| Compound | Space group | Method | Remark | Electronic heat conductivity λe at 300 K by the Wiedemann–Franz–Lorenz law [W m-1 K-1] | Pugh's ratio B/G | P-wave velocity VP [km/s] | Transverse elastic wave velocity vt [km/s] | Debye sound velocity vD [km/s] | θ_Debye [K] | Minimum phonon thermal conductivity [W m-1 K-1] |
|---|---|---|---|---|---|---|---|---|---|---|
| TiZn | P4/mmm | DFT (r2SCAN) | metallic, and in good metals electrons carry most of the heat | 31 | 1.75 | 5.77 | 3.29 | 3.65 | 437 | 1.1 |